First-principles data

- nine-layer rhombohedral barium ruthenate: DFT (r2SCAN) nearest-neighbour Ru–O distance 1.98 Å, nearest-neighbour Ba–O distance 2.89 Å
- Ba2ZnSbO6 [R-3m]: DFT (r2SCAN) nearest-neighbour Sb–O distance 1.94 Å, nearest-neighbour Zn–O distance 2.00 Å, nearest-neighbour Ba–O distance 2.91 Å
- C$_{15}$H$_{10}$N$_2$O$_2$S [Cc]: r2SCAN+rVV10 nearest-neighbour H–N distance 1.02 Å, nearest-neighbour C–H distance 1.08 Å, nearest-neighbour C–O distance 1.21 Å, nearest-neighbour C–N distance 1.30 Å, shortest C–C bond length 1.38 Å, nearest-neighbour C–S distance 1.75 Å
- zircon-type praseodymium chromate(V): r2SCAN+U nearest-neighbour Cr–O distance 1.70 Å, nearest-neighbour Pr–O distance 2.45 Å
- Rb3CeTh2Se6 [C2/m]: r2SCAN+rVV10 nearest-neighbour Th–Se distance 2.96 Å, nearest-neighbour Ce–Se distance 3.03 Å, nearest-neighbour Rb–Se distance 3.37 Å
- Ag2 Ba1 Sr1 [Fm$\bar{3}$m]: DFT (r2SCAN) nearest-neighbour Ba–Ag distance 3.46 Å, nearest-neighbour Sr–Ag distance 3.46 Å
- S2 Sc6 Si1 Te3 [C2/m]: DFT (r2SCAN) nearest-neighbour Sc–Si distance 2.62 Å, nearest-neighbour Sc–S distance 2.65 Å, nearest-neighbour Sc–Te distance 2.97 Å
- Br4 Ca1 Mg1 [P2/m]: r2SCAN+rVV10 nearest-neighbour Mg–Br distance 2.68 Å, nearest-neighbour Ca–Br distance 2.86 Å
- TaRh5Ga4 [P4/mmm]: DFT (r2SCAN) nearest-neighbour Rh–Ga distance 2.56 Å, nearest-neighbour Ta–Rh distance 2.82 Å
- Ba2 Ga1 Sb2 [C2/m]: r2SCAN+rVV10 nearest-neighbour Ga–Sb distance 2.65 Å, nearest-neighbour Ba–Ga distance 3.37 Å, nearest-neighbour Ba–Sb distance 3.54 Å
- Cu2 Hf1 Se1 Te2 [C2/m]: DFT (r2SCAN) nearest-neighbour Cu–Se distance 2.43 Å, nearest-neighbour Cu–Te distance 2.55 Å, nearest-neighbour Hf–Te distance 2.76 Å
- P4N4Cl8 [P42/n]: r2SCAN+rVV10 nearest-neighbour P–N distance 1.57 Å, nearest-neighbour P–Cl distance 2.01 Å